DFT results

At the PBEsol+DMFT level, TiTa3B4 (space group Pmm2, No. 25) shows a Sommerfeld coefficient γ of 4.272 mJ/(mol K²).

According to DFT (PBEsol), ScAgS2 (space group P-421m) has a S(298.15 K) of 128.96 J/(mol K).

At the r2SCAN meta-GGA level, Ba2Ag3In4Ga (space group P-4m2, No. 115) shows a distance to the convex hull of 38 meV atom⁻¹, an energy of cohesion of 2.90 eV per atom, a density of states at the Fermi energy of 0.50 per eV per atom, a γ_band of 11.7 mJ/(mol K²) and a volumetric mass density of 6.99 g/cm^3.

According to PBEsol+DMFT, CaNbIr2Zn (space group F222) has a Sommerfeld coefficient γ of 5.680 mJ/(mol K²).

According to PBEsol+DMFT, LaCuO3 (space group R-3c) (-1.5% biaxial strain in the (10-10) plane, other dimensions held) has a Sommerfeld coefficient γ of 3.475 mJ/(mol K²).

According to r2SCAN meta-GGA, Mg8AuZn2 (space group Immm, No. 71) has a distance to the convex hull of 40 meV atom⁻¹, an energy of cohesion of 1.99 eV per atom, a density of states at the Fermi energy of 0.27 per eV per atom, a γ_band of 7.2 mJ/(mol K²), a volumetric mass density of 4.04 g/cm^3 and an energy of formation including the spin-orbit interaction of -0.168 eV per atom.

At the PBEsol+DMFT level, Zn3Ru (space group P63/mmc) shows a Sommerfeld coefficient γ of 4.112 mJ/(mol K²).

According to r2SCAN meta-GGA, Ca6Pd5Zn (space group Immm) has a distance to the convex hull of 73 meV atom⁻¹, an energy of cohesion of 3.46 eV per atom, a density of states at the Fermi energy of 0.31 per eV per atom, a γ_band of 8.6 mJ/(mol K²) and a volumetric mass density of 5.28 g/cm^3.

At the r2SCAN+rVV10 level, Y4Se3S2 (space group C2/m) shows a distance to the convex hull of 36 meV atom⁻¹, an energy of cohesion of 5.74 eV per atom, a density of states at the Fermi energy of 0.34 per eV per atom, a γ_band of 7.29 mJ/(mol K²) and a volumetric mass density of 4.80 g/cm^3.

At the r2SCAN+rVV10 level, La6SnSb5 (space group C2/m, No. 12) shows a distance to the convex hull of 55 meV atom⁻¹, an energy of cohesion of 4.94 eV per atom, a density of states at the Fermi energy of 0.53 per eV per atom, a γ_band of 14.9 mJ/(mol K²), a volumetric mass density of 6.20 g/cm^3 and an energy of formation including the spin-orbit interaction of -1.379 eV per atom.

According to r2SCAN meta-GGA, Co4AgAl5 (space group P4/mmm) has a distance to the convex hull of 23 meV atom⁻¹, an energy of cohesion of 4.41 eV per atom, a density of states at the Fermi energy of 0.24 per eV per atom, a γ_band of 5.8 mJ/(mol K²) and a volumetric mass density of 6.43 g/cm^3.

At the r2SCAN meta-GGA level, Ti2PdPtCu2Al2 (space group P-4m2) shows a distance to the convex hull of 3 meV atom⁻¹, an energy of cohesion of 4.93 eV per atom, a density of states at the Fermi energy of 0.44 per eV per atom, a γ_band of 8.24 mJ/(mol K²), a volumetric mass density of 8.42 g/cm^3 and an energy of formation including the spin-orbit interaction of -0.664 eV per atom.